First-principles data

PBEsol+DMFT gives PtNiSi (P4/nmm) an electronic heat capacity coefficient γ of 0.777 mJ/(mol K²).
r2SCAN predicts that amorphous Co74B20P6 (remark: a learned potential made the glass) has a vibrational entropy at 300 K of 2.96 k_B per atom and a zero-point energy of 49.7 meV/atom.
r2SCAN+rVV10 gives amorphous Si0.82Al0.18O0.378N1.021 (remark: a learned potential made the glass) a vibrational entropy at 300 K of 1.30 k_B per atom and a zero-point energy of 108 meV/atom.
r2SCAN predicts that Nb2Pd6Pt (#12) has an energy above hull of 56 meV/atom, a cohesive energy of 5.20 eV/atom, a states at Fermi level of 0.54 per eV per atom, an unenhanced Sommerfeld coefficient of 11.52 mJ/(mol K²), a density of 12.21 g/cm³ and a formation energy with spin-orbit coupling of -0.407 eV/atom.
PET-OMAD-S (machine-learned potential) gives RuPt2 (#164) an entropy at 298.15 K of 108.03 J/(mol K).
PBEsol+DMFT gives Co4AgSe8 (#216) an electronic heat capacity coefficient γ of 24.09 mJ/(mol K²).
PBEsol+DMFT predicts that a ZrPdSb(001) slab (#62) (4.0 Å film) has an electronic heat capacity coefficient γ of 6.957 mJ/(mol K²).
r2SCAN gives BaMgSn2 (#62) an energy above hull of 52 meV/atom, a cohesive energy of 3.14 eV/atom, a states at Fermi level of 0.16 per eV per atom, an unenhanced Sommerfeld coefficient of 1.56 mJ/(mol K²), a density of 5.21 g/cm³ and a formation energy with spin-orbit coupling of -0.572 eV/atom.
r2SCAN predicts that TaNiPd2 (#59) has an energy above hull of 44 meV/atom, a cohesive energy of 5.59 eV/atom, a states at Fermi level of 0.52 per eV per atom, an unenhanced Sommerfeld coefficient of 4.84 mJ/(mol K²), a density of 13.21 g/cm³ and a formation energy with spin-orbit coupling of -0.393 eV/atom.
r2SCAN+U predicts that Zn2MnO3 (Cc) has an isochoric heat capacity (50 K) of 25.2 J/(mol K), an isochoric heat capacity (100 K) of 55.2 J/(mol K), an isochoric heat capacity (200 K) of 98.4 J/(mol K), an isochoric heat capacity (298 K) of 120.6 J/(mol K), an isochoric heat capacity (600 K) of 141.0 J/(mol K) and an isochoric heat capacity (1000 K) of 146.4 J/(mol K).
PBEsol gives KLaTe2 (#166) a mean linear thermal expansion coefficient at 300 K of 18.42 10⁻⁶/K, a mean Grüneisen parameter at 300 K of 1.359, a heat capacity at constant pressure at 300 K of 100.16 J/(mol K) and an entropy at 298.15 K of 187.08 J/(mol K).
PBEsol+DMFT gives Ni3AuAl2 (#191) an electronic heat capacity coefficient γ of 12.840 mJ/(mol K²).
r2SCAN gives Sc5HfAl3 (P63/mcm) an energy above hull of 19 meV/atom, a cohesive energy of 4.49 eV/atom, a states at Fermi level of 0.88 per eV per atom, an unenhanced Sommerfeld coefficient of 18.63 mJ/(mol K²), a density of 4.27 g/cm³ and a formation energy with spin-orbit coupling of -0.352 eV/atom.
PET-OMAD-S (machine-learned potential) gives SbNO (#24) a lowest optical phonon at the zone centre (negative if imaginary) of 149.0 cm⁻¹, a mean linear thermal expansion coefficient at 300 K of 8.799 10⁻⁶/K, a mean Grüneisen parameter at 300 K of 0.350, a heat capacity at constant pressure at 300 K of 56.67 J/(mol K) and an entropy at 298.15 K of 70.71 J/(mol K).
r2SCAN gives Pt3In2 (#194) a vibrational entropy (50 K) of 31.0 J/(mol K), a vibrational entropy (100 K) of 85.5 J/(mol K), a vibrational entropy (200 K) of 161.5 J/(mol K), a vibrational entropy (298 K) of 209.0 J/(mol K), a vibrational entropy (600 K) of 294.5 J/(mol K) and a vibrational entropy (1000 K) of 358.0 J/(mol K).
r2SCAN predicts that YMg2Pd (Cmcm) has an energy above hull of 0.0 meV/atom, a cohesive energy of 3.44 eV/atom, a states at Fermi level of 0.53 per eV per atom, an unenhanced Sommerfeld coefficient of 5.00 mJ/(mol K²) and a density of 4.61 g/cm³.
PBEsol predicts that ordered Zr0.5Ti0.5N (#59) has a lowest optical phonon at the zone centre (negative if imaginary) of 164.8 cm⁻¹, a mean linear thermal expansion coefficient at 300 K of 6.761 10⁻⁶/K, a mean Grüneisen parameter at 300 K of 1.845, a heat capacity at constant pressure at 300 K of 39.16 J/(mol K) and an entropy at 298.15 K of 35.00 J/(mol K).
PBEsol+DMFT predicts that Ti2TaIr (P4/mmm) has an electronic heat capacity coefficient γ of 10.208 mJ/(mol K²).
r2SCAN gives ScNbMn4 (R3m) a cohesive energy of 3.93 eV/atom, a states at Fermi level of 0.75 per eV per atom, an unenhanced Sommerfeld coefficient of 10.62 mJ/(mol K²) and a density of 6.33 g/cm³.
PBEsol+DMFT predicts that Co7Al2 (P-3m1) has an electronic heat capacity coefficient γ of 226.98 mJ/(mol K²).
r2SCAN predicts that ScTi2NbN4 (#10) has an energy above hull of 97 meV/atom, a cohesive energy of 6.68 eV/atom, a states at Fermi level of 0.38 per eV per atom, an unenhanced Sommerfeld coefficient of 7.20 mJ/(mol K²) and a density of 5.91 g/cm³.
r2SCAN, quasi-harmonic to first order, at constant pressure, with the electrons' part, if any predicts that Y2ZrN3 (#164) has a heat capacity at constant pressure at 300 K by r2SCAN of 124.2 J/(mol K).
r2SCAN gives TaRhP (#62) an energy above hull of 32 meV/atom, a cohesive energy of 6.45 eV/atom, a states at Fermi level of 0.56 per eV per atom, an unenhanced Sommerfeld coefficient of 3.96 mJ/(mol K²), a density of 12.39 g/cm³ and a formation energy with spin-orbit coupling of -0.852 eV/atom.
r2SCAN+rVV10 gives Sr2ZnSbN (#11) a vibrational entropy (50 K) of 22.0 J/(mol K), a vibrational entropy (100 K) of 65.5 J/(mol K), a vibrational entropy (200 K) of 132.0 J/(mol K), a vibrational entropy (298 K) of 176.5 J/(mol K), a vibrational entropy (600 K) of 260.0 J/(mol K) and a vibrational entropy (1000 K) of 322.5 J/(mol K).
r2SCAN gives YCo3Zn2 (#191) an energy above hull of 56 meV/atom, a cohesive energy of 3.71 eV/atom, a states at Fermi level of 0.34 per eV per atom, an unenhanced Sommerfeld coefficient of 4.86 mJ/(mol K²) and a density of 7.46 g/cm³.
r2SCAN+rVV10 gives Ba4LaS5 (#87) an energy above hull of 32 meV/atom, a cohesive energy of 5.27 eV/atom, a states at Fermi level of 0.26 per eV per atom, an unenhanced Sommerfeld coefficient of 6.2 mJ/(mol K²) and a density of 4.59 g/cm³.
r2SCAN+rVV10 predicts that amorphous Al0.59Hf0.26Si0.15O0.999N0.47 (remark: a learned potential made the glass) has a vibrational entropy at 300 K of 1.78 k_B per atom and a zero-point energy of 87.8 meV/atom.
PBEsol+DMFT gives Mn4GaSn (Cmmm) an electronic heat capacity coefficient γ of 25.062 mJ/(mol K²).
first-order quasi-harmonic phonons in HSE06 (with r2SCAN's k-mesh correction) gives CaPt2AuB (P4mm) a mean linear thermal expansion at 300 K by HSE06 of 9.8 10⁻⁶/K, a mean linear thermal expansion from 300 to 1000 K by HSE06 of 10.5 10⁻⁶/K, a mean Grüneisen parameter at 300 K by HSE06 of 1.89, a thermal pressure coefficient at 300 K by HSE06 of 4.35 MPa/K, a Reuss bulk modulus at 300 K by HSE06 of 143.7 GPa and a heat capacity at constant pressure at 300 K by HSE06 of 115.0 J/(mol K).
PBEsol+DMFT predicts that TiPdSi (#62) has an electronic heat capacity coefficient γ of 1.005 mJ/(mol K²).
r2SCAN predicts that Ti2VMo3 (#65) has an energy above hull of 83 meV/atom, a cohesive energy of 5.20 eV/atom, a states at Fermi level of 1.45 per eV per atom, an unenhanced Sommerfeld coefficient of 20.58 mJ/(mol K²) and a density of 7.90 g/cm³.
PBEsol+DMFT gives VCo2 (#71) (on the lattice of VPt2) an electronic heat capacity coefficient γ of 40.02 mJ/(mol K²).